| Formula | Symmetry | System | Functional | Remark | Result |
|---|---|---|---|---|---|
| TaTiSr2O6 | P-1 | - | r2SCAN+U | - | principal EFG component Vzz at the Sr site -3.16 ×10²¹ V/m²; Sr quadrupolar asymmetry parameter ηQ 0.13; magnitude of CQ(Sr) 23.3 MHz; highest NQR transition frequency for Sr 3.88 MHz; principal EFG component Vzz at the Ti site 5.91 ×10²¹ V/m²; Ti quadrupolar asymmetry parameter ηQ 0.29 |
| orthorhombic perovskite potassium calcium trifluoride | - | point defect La_Ca, Δμ at the growth limit of lowest defect ΔHf | r2SCAN with HSE06 band edges | - | formation energy with the Fermi level at midgap -1.94 eV |
| Cu3AgZn2 | C2/m | - | DFT-r2SCAN | - | density of states at the Fermi energy 0.25 per eV per atom |
| ZrRu2RhB | P4/mmm | - | DFT-r2SCAN | - | closest Rh–B contact distance 2.03 Å; closest Ru–B contact distance 2.06 Å; closest Zr–Ru contact distance 2.89 Å |
| Ti4GeN2 | Cmcm | - | DFT-r2SCAN | - | plasma frequency ωp 2.93 eV; rms band velocity at the Fermi level 3.01 ×10⁵ m/s; ρλ 18.3 ×10⁻¹⁶ Ω m²; ħω_p,min 2.07 eV; maximum plasma frequency 3.70 eV; ρλ product along the best axis 11.5 ×10⁻¹⁶ Ω m² |
| Ag2Zn3Ga2 | C2/m | - | r2SCAN+SOC | - | N(E) within ~0.2 eV of EF 0.275 states/eV per atom |
| monoclinic hafnium(IV) oxide | P21/c | (Ba_Hf + F_O) complex | DFT-r2SCAN | the host may rearrange around Ba_Hf–F_O(+2); a lower state of Ba_Hf–F_O(+2) may be missing; the host may rearrange around Ba_Hf–F_O(+1) | transition level ε(2+/+) measured from the VBM -0.10 eV |
| CdCsP3O9 | Pnma | - | DFT-r2SCAN | - | energy above hull (E_hull) 0.0 meV per atom; cohesion energy 4.97 eV per atom; density 3.48 g cm⁻³ |
| MoWS4 | P-3m1 | point defect Mo_W, Δμ at the growth limit of lowest defect ΔHf | r2SCAN+rVV10 with HSE06 band edges | - | formation energy with the Fermi level at midgap -0.06 eV |
| GaAs on Ge(110) with Bi incorporated on Ge sites at the interface | - | 1.46·10¹⁴ at./cm² | DFT-r2SCAN | - | solute segregation energy ΔE_seg referenced to a bulk-like site in Ge 0.00 eV |
| I-42d ZnGeP2(100) with an Im-3m Na(110) overlayer | - | - | r2SCAN+rVV10 | this method failed a lab check: work of separation | work of separation (WoS) 1.18 J/m^2 |
| In2AlN3 | P-3m1 | - | DFT-r2SCAN | - | lowest ω_opt(Γ) (< 0 if imaginary) 115.9 cm^-1; average lattice thermal conductivity at 300 K 8.203 W/m-K; κph(300 K) perpendicular to the c axis 7.814 W/m-K; κL,c(300 K) 8.981 W/m-K; average lattice thermal conductivity of the isotopically pure crystal at 300 K 8.209 W/m-K |
| La2PdCuGe2 | P-6m2 | - | TM | doubtful: the average over energy may be far from the value at the Fermi level itself, and can even change the other way | N(E) within ~0.2 eV of EF 0.654 states/eV per atom |
| AuRu2Y5 | I4/mcm | - | DFT-r2SCAN | - | absorption cross section per unit volume of a small sphere in water from 400 to 700 nm 15 μm²/μm³; absorption cross section per unit volume of a small sphere in water from 700 to 1350 nm 4.3 μm²/μm³ |
| KPdCl2F | P4/mmm | - | DFT-r2SCAN | - | in-plane (ab) hole effective mass 0.50 m0; c-axis hole effective mass 0.41 m0 |
| Hg2SeS | C2/m | - | DFT-HSE06 | - | lowest ω_opt(Γ) (< 0 if imaginary) -88.71 cm^-1 |
| Sn2Ag5Ba | Immm | - | DFT-r2SCAN | - | principal EFG component Vzz at the Ba site -4.65 ×10²¹ V/m²; Ba quadrupolar asymmetry parameter ηQ 0.62; magnitude of CQ(Ba) 26.5 MHz; highest NQR transition frequency for Ba 14.1 MHz; principal EFG component Vzz at the Sn site -9.32 ×10²¹ V/m²; Sn quadrupolar asymmetry parameter ηQ 0.03 |
| bixbyite diindium trioxide | - | interstitial Au (Au_i) diffusion, +3 charge state | RPA+ on HSE06's orbitals | this method missed its lab check | migration barrier in all three dimensions 1.56 eV |
| calcium metastannate | C2/c | - | DFT-r2SCAN | - | electron effective mass along b 0.34 m0; electron effective mass along a direction 2° from [10−1] 0.38 m0; electron effective mass along a direction 2° from [101] 0.46 m0 |
| Mo2W2RuTa | I4/mmm | constrained to the TaTiW2Mo2 lattice | HSEsol | - | calculated energy band gap 0.00 eV |
| Ba4AsH5 | C2/m | - | r2SCAN+rVV10 | - | closest Ba–H contact distance 2.57 Å; closest Ba–As contact distance 3.13 Å |
| Ag5YBa2S6 | C2/m | - | r2SCAN + SOC | - | intrinsic conductivity normalised by the scattering time τ along the axis of highest σ at 900 K 0.00041 ×10¹⁸ per Ω m s; undoped σ/τ along the second-best conducting axis at 900 K 0.00018 ×10¹⁸ per Ω m s; undoped electrical conductivity over relaxation time along the third principal axis at 900 K 7e-05 ×10¹⁸ per Ω m s |
| InY4N3 | P63/mmc | - | DFT-r2SCAN | without scattering by electrons; metallic, and in good metals electrons carry most of the heat; the lattice part leaves out scattering by electrons, so may be too high | electronic thermal conductivity from the Wiedemann–Franz law at 300 K 25.00 W/m-K; lattice thermal conductivity along the a axis at 300 K from the Boltzmann transport equation with r2SCAN 7.83 W/m-K; κph(300 K) parallel to b from the Peierls–Boltzmann equation at the r²SCAN level 7.83 W/m-K; r2SCAN BTE lattice thermal conductivity along c at 300 K 3.46 W/m-K; average LTC at 300 K excluding isotope scattering, from r2SCAN Boltzmann transport calculations 6.38 W/m-K; lattice contribution to the thermal conductivity at 300 K, maximized over direction (Boltzmann equation, r2SCAN functional) 7.83 W/m-K |
| CaCu2Si | R-3m | (10-10) surface, 5.9 Å film | DFT-PBEsol | - | N(E) within ~0.2 eV of EF 0.525 states/eV per atom |